At the r2SCAN level, CsRbSrSn2S4 in Cm shows a cell volume V (Z = 2) of 569.3 Å³.
At the PBEsol level, D022 NbAl3 in I4/mmm shows a cell volume V (8 atoms) of 125.4 Å³.
According to MEAM (force field), orthorhombic Fe-Co-Ni compound Fe2Co3Ni3 in Pmmm has a cell volume V of 89.88 Å³ and a number of atoms in the cell of 8.
According to LDA, hexagonal InCuSc2O4 (indium copper scandium oxide) in P-6m2 has a cell volume V of 104.2 Å³, a number of atoms in the cell of 8 and a volume per atom of 13.02 Å³.
According to PET-MAD-S 1.6 (machine-learned potential), rhombohedral TiV2C2 (titanium vanadium carbide) in R-3m has a cell volume V (hexagonal axes) of 158.1 Å³, a number of atoms in the cell of 15 and a volume per atom of 10.54 Å³.
At the r2SCAN level, orthorhombic YLaBaSiO3N2 in Fmmm shows a cell volume V of 1022 Å³ and a number of formula units Z of 8.
At the r2SCAN level, tetragonal Y2RuZnC (yttrium ruthenium zinc carbide) in P4/mmm shows a cell volume V (Z = 1) of 94.91 Å³.
At the PBE level, AgSrLaTeO6 in F-43m shows a cell volume V (Z = 4) of 586.0 Å³.
At the PBE level, tetragonal FeCoB2 (iron cobalt boride) in I-4m2 shows a cell volume V (Z = 4) of 127.2 Å³ and a volume per atom of 7.947 Å³.
According to r2SCAN, benitoite-type TiBaSi3O9 has a cell volume V of 375.5 Å³, a number of atoms in the cell of 28 and a volume per atom of 13.41 Å³.
At the PET-OMat-S (machine-learned potential) level, Ti3NbC in Pm-3m shows a cell volume V of 75.82 Å³ and a number of formula units Z of 1.
According to r2SCAN, C54 TiGe2 in Fddd has a cell volume V (24 atoms) of 379.7 Å³.
At the PET-OMat-S (machine-learned potential) level, anti-CdI2-type Ti2O in P-3m1 shows a cell volume V of 36.93 Å³ and a number of atoms in the cell of 3.
At the r2SCAN level, Ag2Cu7 in P-31m shows a cell volume V of 115.7 Å³ and a number of atoms in the cell of 9.
At the r2SCAN level, ThB12 in Fm-3m shows a cell volume V of 438.7 Å³ and a number of formula units Z of 4.
At the PBE level, tetragonal Y-Sn-Pb compound YSn2Pb in P4/mmm shows a cell volume V (Z = 1) of 109.7 Å³ and a volume per atom of 27.43 Å³.
At the r2SCAN level, BiBO3 in Pnma shows a cell volume V (20 atoms) of 240.8 Å³.
According to r2SCAN+rVV10, tetragonal CaPt2Ge2 (calcium platinum germanide) in P4/nmm has a cell volume V (Z = 2) of 185.1 Å³.
At the r2SCAN+rVV10 level, trigonal Cd6S3Se2Te in P3m1 shows a cell volume V of 331.4 Å³ and a number of atoms in the cell of 12.
According to r2SCAN, Y4GaAlO in Cmcm has a cell volume V of 661.1 Å³ and a number of formula units Z of 4.
According to r2SCAN, orthorhombic ordered TmGe0.75Si0.25 in Pmm2 has a cell volume V of 169.9 Å³, a number of atoms in the cell of 8 and a volume per atom of 21.24 Å³.
According to HSE06, Mg2BeHg3Se3Te3 in Cm has a cell volume V of 695.8 Å³, a number of formula units Z of 2 and a volume per atom of 28.99 Å³.
According to r2SCAN, cubic Sc3HfN4 (scandium hafnium nitride) in Pm-3m has a cell volume V (Z = 1) of 90.88 Å³.
According to rigid-ion Morse (force field), monoclinic ordered Mg0.5Zn0.5SiO3 in Cm has a cell volume V (20 atoms) of 200.8 Å³.